DFT results

Calculations on triclinic Ta$_3$WO$_6$ (P$\bar{1}$, triclinic) with r²SCAN yield a unit-cell volume (20 atoms) of 262.0 Å³.
Calculations on tetragonal MgWO$_4$ (I4$_1$/a, tetragonal) with GGA-PBEsol yield a unit cell volume (24 atoms) of 259.4 Å³.
Calculations on tetragonal ZnSb$_2$ (I$\bar{4}$2d, tetragonal) with r²SCAN+rVV10 yield a conventional cell volume (24 atoms) of 781.2 Å³ and a volume per atom of 32.55 Å³.
With GGA-PBEsol, we obtain for L12 MnNi3 (Pm-3m) a unit cell volume of 43.03 Å³ and a number of formula units Z of 1.
Calculations on triclinic Y$_5$Co$_2$Au$_2$ (P$\bar{1}$, triclinic) with r²SCAN yield a volume of the conventional unit cell of 416.9 Å³ and a number of formula units Z of 2.
With GGA-PBEsol, we obtain for Zr2Si (I4/mcm) a volume of the unit cell (Z = 4) of 225.8 Å³.
With GGA-PBEsol, we obtain for rhombohedral Cd$_5$Mg$_2$S$_6$Se (R3m, rhombohedral) a unit cell volume (hexagonal axes) of 1034 Å³ and a number of atoms in the cell of 42.
With BEEF-vdW, we obtain for tetragonal MgBePb$_2$As$_4$ (I$\bar{4}$, tetragonal) a volume of the conventional unit cell of 438.5 Å³, a number of formula units Z of 2 and a volume per atom of 27.41 Å³.
Calculations on trigonal InGaS$_2$ (P3m1, trigonal) with r²SCAN+D3(BJ) yield a conventional cell volume of 190.3 Å³, a number of formula units Z of 2 and a volume per atom of 23.79 Å³.
With PET-MAD-S 1.6 (machine-learned potential), we obtain for trigonal CdZn$_3$Se$_3$Te (P3m1, trigonal) a cell volume (8 atoms) of 205.3 Å³.
With MACE-MPA-0 (machine-learned potential), we obtain for cubic TaHf$_2$ (Fd$\bar{3}$m, cubic) a volume of the conventional unit cell (Z = 8) of 491.0 Å³.
With r²SCAN, we obtain for Zn2AlO2N (Cmc21) a volume of the unit cell of 269.8 Å³, a number of formula units Z of 4 and a volume per atom of 11.24 Å³.
Calculations on tetragonal Mo$_5$RhAl$_2$ (P$\bar{4}$m2, tetragonal) with SevenNet-0 (machine-learned potential) yield a volume of the unit cell of 122.0 Å³ and a number of atoms in the cell of 8.
With GGA-PBEsol, we obtain for HfZrO$_4$ (Pc, monoclinic) a volume of the unit cell (12 atoms) of 137.6 Å³.
Calculations on Zr6MnBi2 (P-62m) with r²SCAN (remark: doubtful) yield a cell volume V of 204.5 Å³ and a number of formula units Z of 1.
Calculations on Hf2ZrMoN2 (Amm2) with r²SCAN+rVV10 yield a cell volume (12 atoms) of 174.4 Å³ and a volume per atom of 14.53 Å³.
Calculations on rhombohedral YAc$_3$Te$_6$ (R$\bar{3}$c, rhombohedral) with r²SCAN+rVV10 yield a cell volume (hexagonal axes) of 2140 Å³ and a number of formula units Z of 6.
Calculations on triclinic Li$_4$Si$_3$GeO$_{10}$ (P1, triclinic) with SevenNet-0+D3(BJ) (machine-learned potential) yield a unit cell volume of 210.1 Å³ and a number of formula units Z of 1.
Calculations on orthorhombic La$_2$SbTe (Imma, orthorhombic) with GGA-PBEsol yield a unit cell volume (32 atoms) of 1060 Å³.
Calculations on TiNbRu4Rh2Al4 (C2/m) with GGA-PBEsol yield a unit cell volume of 330.4 Å³ and a number of atoms in the cell of 24.
Calculations on trigonal B$_3$Al$_3$P$_2$Sb$_4$ (P3m1, trigonal) with HSE yield a cell volume V of 234.7 Å³ and a number of atoms in the cell of 12.
Calculations on K2NiF4-type K$_2$CoF$_4$ with r²SCAN yield a volume of the unit cell of 213.1 Å³, a number of formula units Z of 2 and a volume per atom of 15.22 Å³.
Calculations on Pb4SSeTe2 (No. 12) with PET-OMat-S (machine-learned potential) yield a volume of the unit cell of 509.7 Å³ and a number of formula units Z of 2.
With r²SCAN, we obtain for orthorhombic Y$_2$GaGe$_2$ (Immm, orthorhombic) a volume of the unit cell (10 atoms) of 215.2 Å³.
With GGA-PBE, we obtain for cubic In (Im$\bar{3}$m, cubic) a unit cell volume of 55.62 Å³ and a number of atoms in the cell of 2.
Calculations on akimotoite (MgSiO$_3$) with HSE yield a unit cell volume (hexagonal axes, Z = 6) of 262.2 Å³.
Calculations on monoclinic Fe$_7$TiO$_{12}$ (C2/m, monoclinic) with r²SCAN+U yield a volume of the unit cell of 864.0 Å³ and a number of formula units Z of 4.
With OFR2, we obtain for Nb2MoCu (P4/mmm) a volume of the conventional unit cell of 62.47 Å³ and a number of atoms in the cell of 4.
With DFT-LDA, we obtain for orthorhombic LuScTe$_2$BrCl (Pmm2, orthorhombic) a conventional cell volume of 174.0 Å³, a number of atoms in the cell of 6 and a volume per atom of 29.00 Å³.
Calculations on orthorhombic Mg$_5$PtAu$_6$ (Immm, orthorhombic) with r²SCAN yield a cell volume V (24 atoms) of 409.4 Å³.
Calculations on tetragonal Nb$_2$NiAl$_8$ (P4/mmm, tetragonal) with HSE yield a unit cell volume (Z = 1) of 169.8 Å³.
Calculations on tetragonal Ti$_2$NbSi$_2$ (P4/mbm, tetragonal) with HSE yield a cell volume V (Z = 2) of 151.8 Å³.